B2 PdAl / AM05 / cell volume V: 28.10 Å³ / number of formula units Z: 1
NaSbTe2 [P4/mmm] / PET-OMat-S (machine-learned potential) / cell volume V (Z = 1): 122.8 Å³
CuBi$_{2}$ScSe$_{5}$ [P3m1] / PBE+D3(BJ) / cell volume V (Z = 1): 223.4 Å³
RbCa$_{2}$IO$_{6}$ [P$\bar{3}$1m] / DFT (PBE) / cell volume V (Z = 1): 211.6 Å³
Be$_{4}$Se$_{3}$O [Amm2] / r2SCAN+D3(BJ) / cell volume V: 234.3 Å³ / number of formula units Z: 2
SrCu$_{9}$Zn$_{4}$ [I4/mcm] / DFT (r2SCAN) / cell volume V: 797.4 Å³ / number of formula units Z: 4
rock-salt ZnTe [Fm-3m] / DFT (r2SCAN) / cell volume V: 188.0 Å³ / number of formula units Z: 4
Au [Fm-3m] / PET-OMAD-S (machine-learned potential) / cell volume V (4 atoms): 67.75 Å³
MnAu4Mg3 [I4/mmm] / DFT (PBEsol) / cell volume V: 268.2 Å³ / number of atoms in the cell: 16
CdS [P6$_{3}$mc] / DFT (PBEsol) / cell volume V (40 atoms): 992.3 Å³ / volume per atom: 24.81 Å³
BaAuZn2Si [I4mm] / PET-OMat-S (machine-learned potential) / cell volume V (10 atoms): 220.6 Å³
Sr$_{4}$PdPt [I4$_{1}$/amd] / DFT (r2SCAN) / cell volume V: 811.4 Å³ / number of formula units Z: 4 / volume per atom: 33.81 Å³